Calculations on In substituting for Ge in ZnGeSn2O6 (space group R3) (1 in 4) with HSE06 hybrid DFT yield a calculated widest band gap in the vicinity of the Fermi level of 1.510 eV and a calculated HOMO-LUMO energy gap ΔEHL of 0.000 eV.